{"compound": "HgCd4STe4", "space_group": "I-4", "method": "PBEsol", "unit cell volume [Å³]": 642.7, "number of formula units Z": 2}
{"compound": "NbTaAl2", "space_group": "Cmmm", "method": "r2SCAN", "cell volume V [Å³]": 133.1, "number of formula units Z": 2}
{"compound": "niobium disilicide (NbSi2)", "space_group": "P6/mmm", "method": "LDA", "unit cell volume (3 atoms) [Å³]": 43.24}
{"compound": "AgBi2", "space_group": "P6/mmm", "method": "r2SCAN", "volume of the unit cell [Å³]": 84.86, "number of formula units Z": 1, "volume per atom [Å³]": 28.29}
{"compound": "thallium metal (Tl)", "space_group": "Im-3m", "method": "SCAN", "unit cell volume (2 atoms) [Å³]": 58.74, "volume per atom [Å³]": 29.37}
{"compound": "Y3Au2Zn", "space_group": "P4/mmm", "method": "r2SCAN", "unit cell volume (Z = 1) [Å³]": 137.4}
{"compound": "Ga3AlB2N6", "space_group": "Cm", "method": "PBEsol", "cell volume V [Å³]": 309.2, "number of formula units Z": 2}
{"compound": "Zr4Pd3CuSn4", "space_group": "P-43m", "method": "r2SCAN", "cell volume V [Å³]": 252.8, "number of atoms in the cell": 12, "volume per atom [Å³]": 21.07}
{"compound": "Sr2CoO3F", "space_group": "Fmm2", "method": "r2SCAN+U+rVV10", "volume of the unit cell [Å³]": 376.9, "number of formula units Z": 4}
{"compound": "Nb2CO", "space_group": "R-3m", "method": "SevenNet-l3i5 (machine-learned potential)", "volume of the unit cell (hexagonal axes, 12 atoms) [Å³]": 139.0}
{"compound": "PbSi3Ge4", "space_group": "P3m1", "method": "SevenNet-0 (machine-learned potential)", "cell volume (Z = 2) [Å³]": 394.9, "volume per atom [Å³]": 24.68}
{"compound": "rubidium cadmium trichloride (RbCdCl3)", "space_group": "P6_3/mmc", "method": "PET-MAD-S 1.6 (machine-learned potential)", "volume of the conventional unit cell (Z = 2) [Å³]": 290.5, "volume per atom [Å³]": 29.05}
{"compound": "Ba2HfOS3", "space_group": "Immm", "method": "LAK", "cell volume V (Z = 2) [Å³]": 346.5, "volume per atom [Å³]": 24.75}
{"compound": "cubic K2LiAlH6", "method": "PET-OMat-S (machine-learned potential)", "cell volume V [Å³]": 478.1, "number of formula units Z": 4}
{"compound": "Y2Lu2S5O", "space_group": "C2", "method": "r2SCAN", "cell volume V [Å³]": 447.9, "number of atoms in the cell": 20, "volume per atom [Å³]": 22.40}
{"compound": "SrMg6InGa", "space_group": "P4mm", "method": "r2SCAN", "volume of the unit cell (9 atoms) [Å³]": 221.6}